First-principles data

formula  space group  functional  remark  result
BaSeI  C2/m  BLYP+D3  -  unit cell volume (12 atoms) 471.0 Å³; volume per atom 39.25 Å³
triclinic CuWO4  -  RPBE  it relaxed far from the starting structure  unit cell volume 162.8 Å³; number of atoms in the cell 12
B2 TlCl  -  WC  -  unit cell volume 52.56 Å³; number of formula units Z 1
ordered CdS0.2Se0.8  I4/m  PBEsol  -  unit cell volume 433.7 Å³; number of atoms in the cell 20
Cs2MgSn3Se8  P212121  B3LYP  it relaxed far from the starting structure  unit cell volume (56 atoms) 2308 Å³; volume per atom 41.22 Å³
CaFe2O4-type BaLa2O4  -  r2SCAN  -  unit cell volume 502.0 Å³; number of formula units Z 4; volume per atom 17.93 Å³
YSc11  P6/mmm  r2SCAN  -  unit cell volume 310.9 Å³; number of atoms in the cell 12
BaSrZnMoO6  F-43m  TM  -  unit cell volume 518.9 Å³; number of formula units Z 4; volume per atom 12.97 Å³
MgMoRh2  P4/mmm  LDA  -  unit cell volume (4 atoms) 56.72 Å³; volume per atom 14.18 Å³
CaHf2Ir2  I4/mmm  MACE-MPA-0 (machine-learned potential)  -  unit cell volume 222.4 Å³; number of atoms in the cell 10
Co2Cu3In5  P3m1  PBEsol  -  unit cell volume 170.1 Å³; number of atoms in the cell 10
In5C3  C2  r2SCAN  -  unit cell volume 3307 Å³; number of formula units Z 20
Mg2Hg  P4/nmm  r2SCAN  -  unit cell volume (6 atoms) 130.4 Å³
NiCu12Ga3  P4/mmm  r2SCAN  -  unit cell volume (16 atoms) 189.8 Å³; volume per atom 11.86 Å³
La6Ag3Au  Amm2  r2SCAN+D3(BJ)-ATM  -  unit cell volume (Z = 2) 572.7 Å³
bcc Sb  -  PET-OMat-S (machine-learned potential)  -  unit cell volume (2 atoms) 54.54 Å³
half-Heusler ZrIrAs  -  r2SCAN  -  unit cell volume (Z = 4) 229.4 Å³
VAlO3  R32  PBEsol  -  unit cell volume (hexagonal axes) 276.4 Å³; number of formula units Z 6
Eu2Pt6Si  C2/m  PBEsol  -  unit cell volume (18 atoms) 319.3 Å³; volume per atom 17.74 Å³
Zr5Sn3  P63/mcm  HSE06  -  unit cell volume 361.1 Å³; number of atoms in the cell 16
NdScSe3  Pnma  PBE  -  unit cell volume (20 atoms) 509.6 Å³; volume per atom 25.48 Å³
HfZrWC  P-6m2  PBEsol  -  unit cell volume (8 atoms) 128.2 Å³
WPt2  Immm  EAM (force field)  -  unit cell volume (Z = 2) 96.47 Å³
Nb8N  P42/mnm  r2SCAN  -  unit cell volume (18 atoms) 301.0 Å³
α-ZrSi  -  PET-OMAD-S (machine-learned potential)  -  unit cell volume 138.3 Å³; number of formula units Z 4; volume per atom 17.29 Å³
Sn4Ge4Se3STe4  Cm  rev-vdW-DF2  -  unit cell volume 874.8 Å³; number of formula units Z 2
Tb2CTe  P63/mmc  HSE06  -  unit cell volume 180.4 Å³; number of atoms in the cell 8
NaAlSnTe4  I-4  r2SCAN  -  unit cell volume 526.1 Å³; number of atoms in the cell 14; volume per atom 37.58 Å³
Ni3O4  Fd-3m  LDA  not the ground state; doubtful  unit cell volume (Z = 8) 495.9 Å³
Cs2PbSnBr3Cl3  Cmmm  PET-OMAD-S (machine-learned potential)  -  unit cell volume 736.5 Å³; number of formula units Z 2
TaNb4Si3  I4/mcm  PBE  -  unit cell volume (Z = 4) 518.4 Å³
MoSBr  F-43m  PBE  -  unit cell volume (48 atoms) 1021 Å³